formula, space group, system, method, remark, result, experiment
ZnGdCsTe3, Cmcm, -, RPBE, in its own antiferromagnetic order, magnetic moment 0.00 μB/atom, -
P-43m Cu3TaTe4(100) on Pm-3m BaSnO3(100), -, -, r2SCAN+rVV10, -, closest atomic contact across the interface 1.89 Å, -
orthorhombic LaGaO3(110) covered by trigonal Ta2C(0001), -, -, r2SCAN+rVV10, -, closest atomic contact across the interface 2.13 Å; interface dipole (ID) 1.44 eV, -
amorphous Ga52In39Sn9 oxide, -, -, DFT-r2SCAN, a learned potential made the glass, static dielectric constant 13.463, -
Sn2Zn3O7, Cmc21, -, DFT-r2SCAN, signs depend on the cell's orientation, SHG tensor component d33 -2.06 pm/V; SHG tensor component d32 1.16 pm/V; SHG tensor component d31 1.08 pm/V, -
Ga3Fe2Mn4, P-3m1, -, DFT-r2SCAN, -, ρλ product along the least favorable axis 15.2 ×10⁻¹⁶ Ω m²; spin polarization of the current 75 %, -
RbKIrF6, P312, -, DFT-r2SCAN, -, nearest-neighbour Ir–F distance 1.95 Å; nearest-neighbour K–F distance 2.61 Å; nearest-neighbour Rb–F distance 2.84 Å, -
Al3RuY3Si2, P-62m, -, DFT-r2SCAN, -, bare Drude plasma energy 2.11 eV; unscreened plasma energy (minimum over polarisation directions) 1.88 eV; lowest plasmon energy 15.32 eV; solar energy absorption of an opaque layer 51 %; visible light transmittance of a 10 nm film 24 %; width of the hyperbolic region 0.00 eV, -
zinc-blende AlP, F-43m, -, DFT-r2SCAN, -, VB1–VB2 splitting 0.00 eV, -
Nb18Sb11Te31, P3m1, -, r2SCAN+rVV10, -, ΔHf -0.49 eV per atom, -
Zn3CaBa2F12, R-3m, -, DFT-r2SCAN, -, crystallographic density Dx 4.78 g/cc, -
RbGe3TaO9, P-6c2, -, DFT-r2SCAN, -, ε(0) 9.0, -
Rh4Mg5Y9, P4/mmm, -, DFT-r2SCAN, -, density of electronic states at εF 0.62 per eV per atom, -
antiperovskite PbSr3O, -, -, r2SCAN with spin–orbit coupling, "The undoped crystal's own electrons and holes change the coefficient by 10 μV/K or more up to 10¹⁹ per cm³ at 300 K, up to 10¹⁹ at 600 K and up to 10²⁰ at 900 K, and the second set's often at heavier doping and lower temperature too. Those values hang on the gap, and on giving electrons and holes the same relaxation time. r2SCAN usually makes a gap too narrow. HSE06 gives these bands a gap of 0.02 eV", "S (undoped, 300 K) 22 μV/K; S (undoped, 600 K) 30 μV/K; S (undoped, 900 K) 32 μV/K", -
CaTe2, Pa-3, O on Te's site, r2SCAN+rVV10 with HSE06 band edges, -, unpaired electron number in the q = 0 state 0.00; unpaired electron number in the q = -1 state 1; unpaired electron number in the q = -2 state 0.00, -
ThSiTe, I4/mmm, -, r2SCAN+rVV10, -, modulus of elasticity in shear 47.8 GPa; modulus of elasticity 120 GPa; Poisson ratio 0.25; crystallographic density Dx 8.08 g/cc; K 80.5 GPa; universal elastic anisotropy (AU) 0.68, "ThSiTe (tetragonal, P4/nmm): density = 7.97 g/cm³ (powder, directly measured)"
CdN4H12B6O10(010) surface, Fdd2, "H-terminated, with N beneath, from the bulk band edges", r2SCAN+rVV10, -, conduction band minimum below the vacuum level 1.51 eV, -
FeSc2PuO8, Cmmm, -, r2SCAN+U, -, magnitude of the Fe spin magnetic moment with spin-orbit coupling 3.93 Bohr magnetons; magnitude of the Pu spin magnetic moment with spin-orbit coupling 1.11 Bohr magnetons, -
Ga8Ir3Sr3, Immm, -, DFT-r2SCAN, -, nearest-neighbour Ir–Ga distance 2.52 Å; nearest-neighbour Sr–Ga distance 3.12 Å, -
2H-MoS2, -, "S-on-Mo antisite defect, growth conditions giving the lowest defect formation energy", r2SCAN+rVV10 with HSE06 band edges, -, formation energy at the VBM for charge state +1 3.81 eV; formation energy at the VBM for charge state 0 3.46 eV; formation energy at the VBM for charge state -1 4.25 eV; formation energy at the VBM for charge state -2 5.66 eV, -
C6H7Br2N, P21/c, -, r2SCAN+rVV10, -, Br 4p PDOS per atom integrated over occupied states 5.4; centroid of the occupied Br 4p PDOS (E_VBM = 0) -0.89 eV, -
SnCa3, P63/m, -, DFT-r2SCAN, -, B0 26 GPa, -
LuTa3O9, P21/m, -, GW (G₀W₀@r2SCAN), -, calculated min. direct gap 5.42 eV; renormalisation factor Z at the valence-band maximum 0.76; CBM quasiparticle weight Z 0.81; bandgap calculated with spin–orbit coupling (SOC) 5.24 eV; calculated direct band gap with SOC 5.36 eV, -
TiPdPb, P-4m2, -, DFT-r2SCAN, -, magnetic moment 0.00 μB/atom, -
ordered CuIn0.75Ga0.25O2, P2/m, "Cl substituting for O (site 3 of 4), 1/16 substitution", DFT-r2SCAN, -, substitution energy 3.26 eV, -
SnZnNi14, P4/mmm, -, DFT-r2SCAN, -, nearest-neighbour Ni–Ni distance 2.43 Å; nearest-neighbour Ni–Sn distance 2.51 Å; nearest-neighbour Ni–Zn distance 2.51 Å, -
SiS2, P21/c, "Cl substituting for S, atomic position 4e: 0.25, 0.14, 0.49", r2SCAN+rVV10 with HSE06 band edges, further charges may be stable, zero-phonon line energy E_ZPL for capture of a hole by the defect with charge -1 2.50 eV; relaxation energy for hole capture in charge state -1 1.05 eV; mean phonon energy Eph for capture of a hole by the -1 charge state 34 meV; classical barrier for nonradiative hole capture in charge state -1 0.50 eV; photoluminescence peak energy for radiative recombination of a valence-band hole with the defect in charge state -1 1.45 eV; emission bandwidth at 300 K for hole capture by a center of charge -1 0.59 eV, -
Mn2CuSrSe4, Cmcm, -, DFT-r2SCAN, -, C11 109 GPa; C12 45.0 GPa; C13 47.4 GPa; C22 84.3 GPa; C23 48.2 GPa; C33 68.3 GPa, -
Mg0.938Cr0.062O, Fm-3m, random-alloy phase, DFT-r2SCAN, -, crystallographic density Dx 3.72 g/cc, -
ErYAl2O6, Pmc21, -, Boltzmann equation in r2SCAN, -, "fraction of the phonon thermal conductivity carried by interband tunneling at 300 K (r2SCAN BTE) 6.41 %; maximum-to-minimum directional phonon thermal conductivity ratio at 300 K from the r²SCAN functional 1.17; κ_lat along the lowest-conductivity axis (T = 300 K, r²SCAN) 8.46 W/(m K); mode-averaged phonon linewidth normalized by frequency at 300 K with the r2SCAN meta-GGA 1.5 %; r2SCAN BTE lattice thermal conductivity at 300 K, averaged over x, y and z 9.26 W/(m K)", -
WVCa2O6, P21/c, -, r2SCAN+U, -, modulus of elasticity in shear 87.1 GPa; modulus of elasticity 221 GPa; Poisson ratio 0.27; crystallographic density Dx 5.85 g/cc; K 158 GPa; universal elastic anisotropy (AU) 0.19, -
ZrCu2Se3, C2/m, conduction-band electrons, r2SCAN with spin–orbit coupling, "The undoped crystal's own electrons and holes change the coefficient by 10 μV/K or more up to 10¹⁸ per cm³ at 600 K and up to 10¹⁹ at 900 K, and the second set's often at heavier doping and lower temperature too. Those values hang on the gap, and on giving electrons and holes the same relaxation time. r2SCAN usually makes a gap too narrow", S at carrier concentration 1e+18 cm⁻³ and T = 600 K -416 μV/K; S at carrier concentration 1e+19 cm⁻³ and T = 600 K -401 μV/K; S at carrier concentration 1e+20 cm⁻³ and T = 600 K -213 μV/K; S at carrier concentration 1e+21 cm⁻³ and T = 600 K -41 μV/K, -